r²SCAN+rVV10 gives Ca3CrSbO3 in P63/m a unit cell volume of 288.5 Å³, a number of atoms in the cell of 16 and a volume per atom of 18.03 Å³. r²SCAN+rVV10 gives Pb2Pd3S2 in R-3m a volume of the conventional unit cell (hexagonal axes, Z = 3) of 427.4 Å³. r²SCAN+rVV10 gives W3SSe5 in P3m1 a unit cell volume of 182.5 Å³, a number of atoms in the cell of 9 and a volume per atom of 20.28 Å³. DFT (PBEsol) gives WCoAs2 in P6_3/mmc a cell volume (Z = 2) of 116.6 Å³. SCAN+rVV10 gives tetragonal bismuth chloride oxide in P4/nmm a unit cell volume (6 atoms) of 111.3 Å³. DFT (PBEsol) predicts that ZnSrS2O8 in P-3m1 has a unit-cell volume of 158.5 Å³ and a number of formula units Z of 1. PET-MAD-S 1.6 (machine-learned potential) gives CuAuZr2Si4 in P-4m2 a cell volume of 130.7 Å³ and a number of atoms in the cell of 8. DFT (r2SCAN) predicts that CaSn2As2 in R-3m has a conventional cell volume (hexagonal axes, Z = 3) of 396.3 Å³. hybrid DFT (HSE06) gives VBO4 in C2221 a cell volume (Z = 4) of 353.5 Å³. optB88-vdW predicts that ReMoS2Se2 in P-6m2 has a volume of the conventional unit cell of 115.9 Å³ and a number of formula units Z of 1. r²SCAN+rVV10 predicts that rock salt strontium sulphide in Fm-3m has a unit cell volume of 217.8 Å³ and a number of formula units Z of 4. DFT (r2SCAN) predicts that ZrNbSi2 in P4/mbm has a volume of the conventional unit cell (32 atoms) of 532.2 Å³.